Simulation summary

- FeNi4Ge3 (space group P4/mmm): HSE06 (remark: doubtful) unit-cell volume (Z = 1) 98.94 Å³
- NaSbSe2 (space group R-3m): PBEsol volume of the conventional unit cell (hexagonal axes, 12 atoms) 304.0 Å³
- KN5 (space group Cmcm): r²SCAN volume of the conventional unit cell (24 atoms) 397.0 Å³
- LiEuPSe4 (space group Ama2): r²SCAN+rVV10 volume of the conventional unit cell 703.9 Å³, number of formula units Z 4
- SrPd2As2 (space group I4/mmm): MACE-MPA-0 (machine-learned potential) unit cell volume (10 atoms) 203.4 Å³
- CdCu2SnTe3Se (space group Cm): vdW-DF-cx unit cell volume (16 atoms) 458.2 Å³, volume per atom 28.64 Å³
- Sc3Ti3FeBi2 (space group P-62m): PBEsol unit cell volume 180.9 Å³, number of formula units Z 1, volume per atom 20.10 Å³
- Al7As4Sb3 (space group R3): MACE-MPA-0 (machine-learned potential) unit cell volume (hexagonal axes) 1084 Å³, number of atoms in the cell 42
- SrCd3In6O12Te (space group R3m): r²SCAN unit-cell volume (hexagonal axes) 1438 Å³, number of atoms in the cell 69
- BaYAg2 (space group P4/mmm): r²SCAN cell volume V (4 atoms) 113.1 Å³, volume per atom 28.26 Å³
- CeCo3B2 (space group P6/mmm): HSE06+D3 unit cell volume (Z = 1) 65.10 Å³
- ScOCl (space group Cmcm): r²SCAN volume of the conventional unit cell 244.6 Å³, number of formula units Z 4
- Pb7CrZr8O24 (space group P1): B3LYP cell volume 602.0 Å³, number of atoms in the cell 40, volume per atom 15.05 Å³
- ordered CsCl0.5Br0.5 (space group Fm-3m): SevenNet-l3i5 (machine-learned potential) volume of the unit cell (16 atoms) 641.8 Å³
- SnSi3O8 (space group C2/m): rigid-ion Morse (force field) volume of the conventional unit cell 220.1 Å³, number of formula units Z 2
- Tm4Fe3Sb8 (space group I222): PBE unit cell volume 701.1 Å³, number of atoms in the cell 30, volume per atom 23.37 Å³
- Pd14GaTe (space group Amm2): r²SCAN cell volume V (32 atoms) 491.2 Å³
- VRu3 (space group P6_3/mmc): PBEsol unit cell volume 105.9 Å³, number of atoms in the cell 8
- NiCu2 (space group C2/m): PBE unit-cell volume 138.5 Å³, number of atoms in the cell 12
- CsNaSe2 (space group R-3m): r²SCAN cell volume V (hexagonal axes) 434.6 Å³, number of atoms in the cell 12, volume per atom 36.22 Å³
- Ta3SiGe4 (space group P-43m): PET-OMat-S (machine-learned potential) conventional cell volume (Z = 1) 196.6 Å³, volume per atom 24.57 Å³
- Mg3TiSn2N6 (space group Pmc21): r²SCAN volume of the conventional unit cell (24 atoms) 320.4 Å³, volume per atom 13.35 Å³
- AlBrCl4 (space group P2/c): rev-vdW-DF2 unit cell volume 311.2 Å³, number of formula units Z 2
- BeCd7SnSi7As12P4 (space group P1): HSEsol conventional cell volume 719.0 Å³, number of atoms in the cell 32
- nickeline (NiAs) (space group P6_3/mmc): PBE cell volume V 58.15 Å³, number of atoms in the cell 4
- Mn2PtGa (space group P4/mmm): r²SCAN volume of the conventional unit cell 59.00 Å³, number of formula units Z 1
- Sr3LaO4 (space group C2/m): r²SCAN volume of the unit cell 273.4 Å³, number of atoms in the cell 16
- tetragonal TlInSe2: LAK conventional cell volume 500.0 Å³, number of formula units Z 4, volume per atom 31.25 Å³
- Y4CN (space group Imma): MACE-MPA-0 (machine-learned potential) unit-cell volume 518.9 Å³, number of formula units Z 4
- BaCdCuAs2 (space group I-4m2): OFR2 unit-cell volume 227.9 Å³, number of atoms in the cell 10, volume per atom 22.79 Å³
- YPd2Ga3 (space group P6/mmm): r²SCAN unit cell volume (6 atoms) 103.6 Å³
- BaCa3Sn2Sb4 (space group C2): PBEsol cell volume (20 atoms) 602.6 Å³, volume per atom 30.13 Å³